Computed values

We ran DFT-PBEsol on BaSrLa4Cd2O10 (I422) and found that its volume of the conventional unit cell is 567.6 Å³ and its number of formula units Z is 2.
We ran DFT-r2SCAN on KRb3Br3ClF4 (Amm2) and found that its volume of the conventional unit cell (Z = 2) is 615.9 Å³ and its volume per atom is 25.66 Å³.
When realgar (As4S4) (P21/c) is calculated with r²SCAN+rVV10, the volume of the conventional unit cell is 799.7 Å³ and the number of formula units Z is 4.
We ran r²SCAN+rVV10 on LuAuIn (P-62m) and found that its volume of the conventional unit cell is 193.0 Å³ and its number of formula units Z is 3.
When BaSr3As2 (barium strontium arsenide) (P-3m1) is calculated with DFT-r2SCAN, the volume of the conventional unit cell (12 atoms) is 571.7 Å³.
We ran PET-OMat-S+D3(BJ) (machine-learned potential) on I3BrCl4 (Pm) and found that its volume of the conventional unit cell (Z = 1) is 283.3 Å³.
We ran DFT-PBE on CaIrS2O (Cmcm) and found that its volume of the conventional unit cell is 332.6 Å³ and its number of atoms in the cell is 20.
We ran DFT-PBEsol on CaC2 (calcium carbide) (P-1) and found that its volume of the conventional unit cell is 46.46 Å³ and its number of atoms in the cell is 3.
When ZrBi intermetallic (P213) is calculated with DFT-r2SCAN, the volume of the conventional unit cell (8 atoms) is 196.3 Å³.
We ran DFT-r2SCAN on MgVO2 (Fd-3m) and found that its volume of the conventional unit cell (Z = 16) is 612.5 Å³.
When Li3CuF6 (P21/c) is calculated with SevenNet-0 (machine-learned potential), the volume of the conventional unit cell (Z = 2) is 200.6 Å³.
When KH4Cl5 (P4/nmm) is calculated with r²SCAN+rVV10, the volume of the conventional unit cell (Z = 2) is 476.8 Å³.
We ran SevenNet-l3i5 (machine-learned potential) on HfZrSi2O8 (P422) and found that its volume of the conventional unit cell (12 atoms) is 119.5 Å³ and its volume per atom is 9.961 Å³.
When V4MnMo3 (Im-3m) is calculated with DFT-r2SCAN, the volume of the conventional unit cell is 219.5 Å³ and the number of formula units Z is 2.
When Pb3C2Ge (P3m1) is calculated with MACE-MPA-0 (machine-learned potential), the volume of the conventional unit cell (Z = 1) is 135.4 Å³.
When Sc4In intermetallic (I4/mmm) is calculated with DFT-r2SCAN, the volume of the conventional unit cell is 242.6 Å³, the number of atoms in the cell is 10 and the volume per atom is 24.26 Å³.
We ran DFT-r2SCAN on MnCoRhP (manganese cobalt rhodium phosphide) (P4/nmm) and found that its volume of the conventional unit cell is 97.44 Å³ and its number of atoms in the cell is 8.
When BaNiInO4 (barium nickel indium oxide) (P2/m) is calculated with r²SCAN+U, the volume of the conventional unit cell is 127.8 Å³, the number of formula units Z is 1 and the volume per atom is 18.26 Å³.
We ran DFT-PBEsol on Ca2TaTiO6 (calcium tantalum titanium oxide) (R3) and found that its volume of the conventional unit cell (hexagonal axes, Z = 3) is 350.7 Å³ and its volume per atom is 11.69 Å³.
We ran PET-MAD-S 1.6 (machine-learned potential) on AgHgSc2Au4Si4 (Imm2) and found that its volume of the conventional unit cell is 428.9 Å³ and its number of atoms in the cell is 24.
We ran MACE-MPA-0 (machine-learned potential) on Co2Ni2GeSi (P4mm) and found that its volume of the conventional unit cell is 70.17 Å³, its number of formula units Z is 1 and its volume per atom is 11.69 Å³.
We ran DFT-r2SCAN on CsOsF6 (R-3m) and found that its volume of the conventional unit cell (hexagonal axes, Z = 3) is 447.0 Å³.
We ran MACE-MPA-0+D3(BJ) (machine-learned potential) on monoclinic Ga2O3 and found that its volume of the conventional unit cell (Z = 4) is 214.4 Å³ and its volume per atom is 10.72 Å³.
When Bi4Sb2Se9 (C2/m) is calculated with PET-MAD-S 1.6+D3(BJ) (machine-learned potential), the volume of the conventional unit cell (Z = 2) is 860.9 Å³.
We ran AM05 on Zn2InPN4 (I-4) and found that its volume of the conventional unit cell (16 atoms) is 185.4 Å³.
We ran rVV10 on Sn2Te3 (tin telluride) (R-3m) and found that its volume of the conventional unit cell (hexagonal axes) is 499.3 Å³ and its number of formula units Z is 3.
When CaHF (P-43m) is calculated with DFT-HSE06, the volume of the conventional unit cell (Z = 4) is 162.8 Å³ and the volume per atom is 13.57 Å³.
When Pt3Cu (I4/mmm) is calculated with DFT-PBEsol, the volume of the conventional unit cell is 113.7 Å³, the number of formula units Z is 2 and the volume per atom is 14.21 Å³.
When Li4UO5 (lithium uranium oxide) (I4/m) is calculated with r²SCAN+rVV10, the volume of the conventional unit cell is 196.0 Å³ and the number of atoms in the cell is 20.
We ran PET-OMat-S (machine-learned potential) on Rh2CoPb (I4/mmm) and found that its volume of the conventional unit cell is 125.1 Å³, its number of atoms in the cell is 8 and its volume per atom is 15.64 Å³.
We ran DFT-PBE on GaAlNAs (P3m1) and found that its volume of the conventional unit cell (12 atoms) is 203.1 Å³.
We ran DFT-r2SCAN on Y2Hf2O7 (yttrium hafnium oxide) (Cc) and found that its volume of the conventional unit cell is 572.9 Å³ and its number of atoms in the cell is 44.